{"formula": "Ge3Hf3N8", "sg": "R-3m, No. 166", "xc": "GGA-PBEsol", "volume of the unit cell (hexagonal axes, Z = 3) [Å³]": 488.4}
{"formula": "ordered Cd0.5Zn0.5Se", "sg": "P-4m2, No. 115", "xc": "PBE+D3", "volume of the unit cell (4 atoms) [Å³]": 101.3}
{"formula": "Zn4BeSe2Te3", "sg": "Cm, No. 8", "xc": "PBE0", "volume of the unit cell [Å³]": 502.3, "number of atoms in the cell": 20, "volume per atom [Å³]": 25.11}
{"formula": "Tl2O6BrCl", "sg": "R3m, No. 160", "xc": "BEEF-vdW", "volume of the unit cell (hexagonal axes, 30 atoms) [Å³]": 618.0}
{"formula": "SnCa3F2", "sg": "Cmcm, No. 63", "xc": "r2SCAN+D3(BJ)", "volume of the unit cell (Z = 4) [Å³]": 538.9}
{"formula": "Zr2CaSrO6", "sg": "P4/mmm, No. 123", "xc": "r2SCAN+rVV10", "volume of the unit cell [Å³]": 140.2, "number of formula units Z": 1}
{"formula": "TaZrN", "sg": "P4/nmm, No. 129", "xc": "r2SCAN+rVV10+SOC", "volume of the unit cell [Å³]": 86.07, "number of atoms in the cell": 6}
{"formula": "Gd2ThSiO4N2", "sg": "Cmc21", "xc": "HSE", "volume of the unit cell (40 atoms) [Å³]": 558.8}
{"formula": "L10 IrV", "xc": "GGA-PBEsol", "volume of the unit cell (2 atoms) [Å³]": 26.92}
{"formula": "CuRh2Hf", "sg": "P4/mmm, No. 123", "xc": "PET-OMat-S (machine-learned potential)", "volume of the unit cell [Å³]": 59.44, "number of formula units Z": 1}
{"formula": "Ti4CN3", "sg": "Pmmm, No. 47", "xc": "GGA-PBEsol", "volume of the unit cell (8 atoms) [Å³]": 75.44}
{"formula": "MgY3N", "sg": "Pm-3m, No. 221", "xc": "r²SCAN", "volume of the unit cell [Å³]": 116.2, "number of atoms in the cell": 5, "volume per atom [Å³]": 23.25}
{"formula": "Bi2Co2TaSc", "sg": "Pmn2_1, No. 31", "xc": "r2SCAN+rVV10", "volume of the unit cell (Z = 2) [Å³]": 224.7}
{"formula": "Ta2CaF12", "sg": "P2_1, No. 4", "xc": "r2SCAN+rVV10", "volume of the unit cell (30 atoms) [Å³]": 426.3}
{"formula": "AlCuPtTi", "sg": "F-43m, No. 216", "xc": "r2SCAN+SOC", "volume of the unit cell [Å³]": 228.0, "number of atoms in the cell": 16}
{"formula": "TiFeLa2S6", "sg": "Fm-3m, No. 225", "xc": "GGA-PBEsol", "volume of the unit cell (Z = 4) [Å³]": 749.7}
{"formula": "GaIn5Sb6", "sg": "C222, No. 21", "xc": "r2SCAN+D3(BJ)", "volume of the unit cell [Å³]": 804.8, "number of atoms in the cell": 24}
{"formula": "InGaS2", "sg": "P63mc", "xc": "PET-MAD-S 1.6+D3(BJ) (machine-learned potential)", "volume of the unit cell [Å³]": 190.3, "number of formula units Z": 2}
{"formula": "silicon(IV) oxide (SiO2)", "sg": "Ia-3d, No. 230", "xc": "r²SCAN", "volume of the unit cell (Z = 48) [Å³]": 2481}
{"formula": "Co3CsS4", "sg": "Ima2, No. 46", "xc": "r²SCAN", "volume of the unit cell (32 atoms) [Å³]": 839.4, "volume per atom [Å³]": 26.23}
{"formula": "NaNCSe", "sg": "R3m", "xc": "PET-OMAD-S (machine-learned potential)", "volume of the unit cell (hexagonal axes) [Å³]": 260.7, "number of atoms in the cell": 12}
{"formula": "CuNiO6", "sg": "R-3, No. 148", "xc": "MACE-MPA-0 (machine-learned potential)", "volume of the unit cell (hexagonal axes, 24 atoms) [Å³]": 234.7}
{"formula": "HgAgSI", "sg": "Pmma, No. 51", "xc": "GGA-PBE", "volume of the unit cell [Å³]": 492.5, "number of formula units Z": 4, "volume per atom [Å³]": 30.78}
{"formula": "Al4ZnCoZr", "sg": "P4/mmm, No. 123", "xc": "r²SCAN", "volume of the unit cell [Å³]": 110.2, "number of formula units Z": 1}